When ordered Hf₀.₅Zr₂.₅N₄ (R-3m) is calculated with PET-MAD-S 1.6 (machine-learned potential), the unit cell volume (hexagonal axes) is 565.3 Å³ and the number of atoms in the cell is 42.

When Fr4PtO4 (I4/m) is calculated with r2SCAN+rVV10, the unit cell volume (Z = 2) is 456.1 Å³.

When B2 ScPd is calculated with PBE, the conventional cell volume is 36.42 Å³ and the number of atoms in the cell is 2.

We ran mBEEF on Cs₂BiF₆ (Fm-3m) and found that its unit cell volume is 839.5 Å³ and its number of formula units Z is 4.

When In₄Ga₂P₃As₃ (Cm) is calculated with PBEsol, the volume of the unit cell (24 atoms) is 597.2 Å³.

When SrCa₅Pb₂Br₁₆ (Cm) is calculated with HSEsol, the volume of the conventional unit cell is 1715 Å³ and the number of formula units Z is 2.

When LaO₂ (C2/m) is calculated with HSE12, the cell volume (12 atoms) is 184.2 Å³.

We ran r2SCAN on RbOH (P21/m) and found that its unit cell volume is 100.8 Å³ and its number of formula units Z is 2.

We ran HSE06 on InCrO2 (R-3m) and found that its unit cell volume (hexagonal axes, Z = 3) is 151.0 Å³.

When HfTiW₂Mo₂ (Imm2) is calculated with PBEsol, the conventional cell volume (12 atoms) is 206.5 Å³ and the volume per atom is 17.21 Å³.

When VO (P4/nmm) is calculated with HSE06, the cell volume V is 34.50 Å³, the number of atoms in the cell is 4 and the volume per atom is 8.625 Å³.

We ran r2SCAN on Rb₃Li₂PuF₉ (P-3m1) and found that its cell volume V is 239.1 Å³ and its number of atoms in the cell is 15.

We ran r2SCAN on Mg(ClO₂)₂ (P-1) and found that its conventional cell volume (7 atoms) is 98.00 Å³ and its volume per atom is 14.00 Å³.

We ran PBEsol on HfAg₃ (Pm-3m) and found that its unit cell volume is 72.21 Å³ and its number of atoms in the cell is 4.

When Hf2TiInN (P4/mmm) is calculated with r2SCAN, the volume of the conventional unit cell is 83.35 Å³ and the number of atoms in the cell is 5.

When diamond cubic Si (Fd-3m) is calculated with HSE06, the unit cell volume is 161.0 Å³ and the number of atoms in the cell is 8.

When SnGe₃STe₂Se (P1) is calculated with SevenNet-l3i5 (machine-learned potential), the conventional cell volume is 216.9 Å³, the number of atoms in the cell is 8 and the volume per atom is 27.11 Å³.

When CsCuWTe4 (I-4) is calculated with r2SCAN+rVV10, the unit cell volume (14 atoms) is 476.4 Å³ and the volume per atom is 34.03 Å³.

We ran PET-OMat-S (machine-learned potential) on Ru4GeSi3 (R3) and found that its unit cell volume (hexagonal axes) is 326.6 Å³ and its number of formula units Z is 3.

We ran r2SCAN on Tl₄CaCdO₈ (R3m) and found that its unit cell volume (hexagonal axes, 42 atoms) is 646.4 Å³.

We ran r2SCAN on Rh₃ReAs₄ (Pm) and found that its cell volume V is 125.3 Å³ and its number of atoms in the cell is 8.

When VIrRh (P6₃/mmc) is calculated with mBEEF, the volume of the conventional unit cell is 80.21 Å³, the number of formula units Z is 2 and the volume per atom is 13.37 Å³.

When Ba2Rh (Fm-3m) is calculated with r2SCAN+rVV10, the cell volume (12 atoms) is 412.3 Å³.

When CaMg₂PAs (P3m1) is calculated with WC, the unit cell volume is 110.4 Å³ and the number of formula units Z is 1.